{"formula": "AuNpSrTe3", "sg": "Cmcm, orthorhombic", "xc": "r2SCAN+rVV10", "calculated smallest direct band-gap energy Eg,dir [eV]": 0.89}
{"formula": "AsCuO4Pb", "sg": "P-1, triclinic", "xc": "HSE06", "calculated smallest direct band-gap energy Eg,dir [eV]": 3.41, "calculated Eg (with SOC) [eV]": 3.07, "calculated SOC-corrected minimum direct gap [eV]": 3.19}
{"formula": "(NH4)2BeF4", "sg": "Pnma", "xc": "HSE06", "calculated smallest direct band-gap energy Eg,dir [eV]": 9.07, "calculated Eg (with SOC) [eV]": 9.07}
{"formula": "C8H24N6NiO4", "sg": "P-1, triclinic", "xc": "HSE06", "calculated smallest direct band-gap energy Eg,dir [eV]": 3.70}
{"formula": "UB4O8", "sg": "C2/c", "xc": "HSE06", "calculated smallest direct band-gap energy Eg,dir [eV]": 2.84}
{"formula": "Cs2UMo3O12", "sg": "P2/c", "xc": "HSE06", "calculated smallest direct band-gap energy Eg,dir [eV]": 1.02}
{"formula": "AsCl3Eu2Sr", "sg": "P4/mmm, tetragonal", "xc": "HSE06", "calculated smallest direct band-gap energy Eg,dir [eV]": 1.05}
{"formula": "B2Na4O5", "sg": "C2/c, monoclinic", "xc": "HSE06", "calculated smallest direct band-gap energy Eg,dir [eV]": 5.07, "ρ [g cm⁻³]": 2.25, "decomposition energy (negative if stable) [meV/atom]": 81}